DFT results

formula; space group; case; theory; calculated energy gap [eV]
InTa₄Se₈; F4̄3m, cubic; -; hybrid DFT (HSE06); 0.0
PtZnIn; -; thin (110)-oriented layer, t ≈ 11 Å, outermost In atoms replaced with Al; HISS; 0.0
K₂Mg₃H₈; C2/m, monoclinic; -; DFT (r2SCAN); 3.9
Rb₂KCaCl₅; Immm, orthorhombic; -; hybrid DFT (HSE06); 5.7